r2SCAN run on Cs₂Zr(PO₄)₂ [P-3m1] finished: shear modulus μ = 20.8 GPa, Young modulus = 55.4 GPa, Poisson's ratio = 0.33, crystallographic density Dx = 3.73 g cm⁻³, inverse volume compressibility = 50.6 GPa, universal anisotropy index A^U = 2.6
r2SCAN run on AgAlSeS [I2₁2₁2₁] (remark: signs depend on the cell's orientation) finished: electro-optical coefficient r41 = 2.09 pm/V, electro-optical coefficient r63 = 1.89 pm/V, electro-optical coefficient r52 = 1.39 pm/V
LDA run on Ti₃C [Immm] finished: formation enthalpy = -0.45 eV/atom
r²SCAN+rVV10 run on C₈H₇NS [P2₁] finished: formation enthalpy = 0.05 eV/atom
HSE06 run on RbMgAs [P4/nmm] finished: elastic stiffness constant C33 = 30.76 GPa, elastic stiffness constant C44 = 12.63 GPa, Poisson's ratio (Hill) = 0.213, longitudinal sound velocity vl (polycrystalline) = 3.695 km s⁻¹, S-wave velocity of the polycrystalline material = 2.231 km s⁻¹, ΘD (elastic) = 239.5 K
r²SCAN+rVV10 run on Cu₃Au(111) (Pm-3m) with a PtTe₂(0001) (P-3m1) overlayer finished: ideal work of separation = 1.27 J/m2, shortest interatomic distance across the interface = 2.59 Å, contact potential across the interface = -0.535 eV
r²SCAN shifted to the HSE06 gap run on Rb₃TeF₈ [I-42m] finished: refractive index perpendicular to the c axis at 589 nm = 1.40, n (E ∥ c, λ = 589 nm) = 1.27
r2SCAN run on Zn₂SiS₄ [I-42m] finished: net magnetization = 0.00 μB/atom